## WFeRh2 (space group I4/mmm)
r²SCAN results
interband contribution to ε_2 at 0.5 eV: 27
interband contribution to ε_2 at 0.75 eV: 18
interband contribution to ε_2 at 1 eV: 24
interband contribution to ε_2 at 1.25 eV: 31
interband contribution to ε_2 at 1.5 eV: 33
interband contribution to ε_2 at 2 eV: 39

## Zr3NbN (space group Pm-3m)
r²SCAN results
interband contribution to ε_2 at 0.5 eV: 24
interband contribution to ε_2 at 0.75 eV: 32
interband contribution to ε_2 at 1 eV: 45
interband contribution to ε_2 at 1.25 eV: 44
interband contribution to ε_2 at 1.5 eV: 30
interband contribution to ε_2 at 2 eV: 21

## Y3RhPd2In3 (space group P-62m)
r²SCAN results
interband contribution to ε_2 at 3 eV: 11
interband contribution to ε_2 at 5 eV: 6.9

## SrLaZn2 (space group P4/mmm)
r²SCAN results
interband contribution to ε_2 at 0.5 eV: 68
interband contribution to ε_2 at 0.75 eV: 47
interband contribution to ε_2 at 1 eV: 35
interband contribution to ε_2 at 1.25 eV: 23
interband contribution to ε_2 at 1.5 eV: 19
interband contribution to ε_2 at 2 eV: 16